Crystal	Symmetry	System	Functional	Remark	Result
cubic Laves phase CuBe<sub>2</sub>	-	mobile holes (h⁺)	r2SCAN + spin-orbit coupling	The undoped crystal's own electrons and holes change the coefficient by 10 μV/K or more up to 10²¹ per cm³ at 300 K, up to 10²¹ at 600 K and up to 10²¹ at 900 K, and the second set's often at heavier doping and lower temperature too. Those values, of which some even have their sign reversed, hang on the overlap, and on giving electrons and holes the same relaxation time. r2SCAN can close a real gap	Seebeck coefficient at 300 K and a carrier concentration of 1e+18 cm⁻³ 0 μV K⁻¹; Seebeck coefficient at 300 K and a carrier concentration of 1e+19 cm⁻³ 0 μV K⁻¹; Seebeck coefficient at 300 K and a carrier concentration of 1e+20 cm⁻³ 0 μV K⁻¹; Seebeck coefficient at 300 K and a carrier concentration of 1e+21 cm⁻³ 0 μV K⁻¹
MgTe	F-43m	conduction electrons	HSE06 + spin-orbit coupling	-	Seebeck coefficient at 300 K and a carrier concentration of 1e+18 cm⁻³ -279 μV K⁻¹; Seebeck coefficient at 300 K and a carrier concentration of 1e+19 cm⁻³ -113 μV K⁻¹; Seebeck coefficient at 300 K and a carrier concentration of 1e+20 cm⁻³ -76 μV K⁻¹